Q: What does r²SCAN+D3(BJ)-ATM give for L10 PdPt in P4/mmm?
A: The conventional cell volume (Z = 1) is 29.91 Å³.

Task: estimate the DFT (r2SCAN) result for Fr₂TlBr₅ in #123.
Answer: conventional cell volume (8 atoms) 351.0 Å³

Q: What does DFT-PBEsol give for Rb₂ZrF₆ (rubidium hexafluorozirconate) in #164?
A: The conventional cell volume is 154.0 Å³ and the number of atoms in the cell is 9.

Q: What does r²SCANh give for LuBi15O24 in P1?
A: The conventional cell volume is 697.6 Å³ and the number of atoms in the cell is 40.

Task: estimate the DFT-PBEsol result for SrMgAu₂ in #123.
Answer: conventional cell volume (4 atoms) 87.69 Å³ and volume per atom 21.92 Å³

Q: What does r²SCAN+rVV10 give for Li₂Mn(OH)₆ in #159?
A: The conventional cell volume is 207.9 Å³ and the number of formula units Z is 2.

Task: estimate the hybrid DFT (HSE06) result for Ti2PtSi2 in P4/mbm.
Answer: conventional cell volume (Z = 2) 145.3 Å³

Q: What does PET-MAD-S 1.6 (machine-learned potential) give for AgMgAuSn in #216?
A: The conventional cell volume is 307.4 Å³ and the number of formula units Z is 4.

Task: estimate the SevenNet-l3i5 (machine-learned potential) result for CuPt-ordered InGaSb₂.
Answer: conventional cell volume (hexagonal axes, 12 atoms) 399.8 Å³ and volume per atom 33.32 Å³

Q: What does MACE-MPA-0 (machine-learned potential) give for Ba3SnO5 in P-43m?
A: The conventional cell volume (9 atoms) is 192.2 Å³ and the volume per atom is 21.36 Å³.

Q: What does DFT (r2SCAN) give for Y₂Co₃Al in #166?
A: The conventional cell volume (hexagonal axes, 18 atoms) is 302.6 Å³ and the volume per atom is 16.81 Å³.

Task: estimate the SevenNet-l3i5 (machine-learned potential) result for HfTiRhCu3 in P4mm.
Answer: conventional cell volume (6 atoms) 87.58 Å³